Calculated properties

1. TaLaP$_{2}$Cl$_{2}$ in R$\bar{3}$m, No. 166: GGA-PBE volume of the conventional unit cell (hexagonal axes) 418.5 Å³, number of atoms in the cell 18
2. InGe$_{2}$ in C2/m, No. 12: vdW-DF-cx volume of the conventional unit cell 128.5 Å³, number of atoms in the cell 6, volume per atom 21.42 Å³